Computed values

triclinic C₂₆H₃₂N₈O₆S₂ [No. 2] by r2SCAN+rVV10 → nearest neighbours (H–N) 1.01 Å, nearest neighbours (C–H) 1.08 Å, nearest neighbours (C–N) 1.33 Å, nearest neighbours (C–C) 1.38 Å, nearest neighbours (C–O) 1.43 Å, nearest neighbours (O–S) 1.44 Å
La3Cu2Ge3 [Cmcm] by r²SCAN → nearest neighbours (Cu–Ge) 2.47 Å, nearest neighbours (La–Ge) 3.05 Å
triclinic NaNdP₂S₆ [No. 2] by r²SCAN → nearest neighbours (P–S) 2.01 Å, nearest neighbours (Na–S) 2.85 Å, nearest neighbours (Nd–S) 2.89 Å
orthorhombic LaGaO₃ (lanthanum gallate) [No. 74] by r²SCAN → nearest neighbours (Ga–O) 1.97 Å, nearest neighbours (La–O) 2.40 Å
rhombohedral Bi₄Po₃S₃ [No. 160] by r2SCAN+rVV10 → nearest neighbours (Bi–S) 2.78 Å, nearest neighbours (Bi–Po) 3.08 Å
GeWO4 [C2/c] by r2SCAN+U → nearest neighbours (W–O) 1.78 Å, nearest neighbours (Ge–O) 2.17 Å
trigonal CsTl₂Sb₂Cl₉ [No. 164] by r2SCAN+rVV10 → nearest neighbours (Sb–Cl) 2.51 Å, nearest neighbours (Tl–Cl) 3.39 Å, nearest neighbours (Cs–Cl) 3.68 Å
monoclinic Rb₃MnS₃ [No. 14] by r2SCAN+rVV10 → nearest neighbours (Mn–S) 2.25 Å, nearest neighbours (Rb–S) 3.27 Å